Computed values

| Crystal | Symmetry | Theory | Result |
|---|---|---|---|
| BiScSe3 | Pnma | r2SCANh | cell volume V (Z = 4) 544.0 Å³ |
| Ir3S8 | R-3 | r2SCAN | cell volume V (hexagonal axes) 551.4 Å³; number of atoms in the cell 33 |
| Ba8BiSn2 | C2/m | r2SCAN | cell volume V (22 atoms) 1069 Å³ |
| PtS2SnTe2 | Imm2 | PBEsol | cell volume V 615.6 Å³; number of atoms in the cell 24 |
| Br5PdSr | C2/c | r2SCAN+rVV10 | cell volume V 864.1 Å³; number of atoms in the cell 28 |
| HfGe3O8 | P2/c | r2SCAN | cell volume V (24 atoms) 232.8 Å³ |
| Co2WSi3 | P-4m2 | SCAN+rVV10 | cell volume V (Z = 1) 79.21 Å³ |
| BiPbSbTe4 | I-4m2 | vdW-DF-C09 | cell volume V (Z = 2) 495.1 Å³ |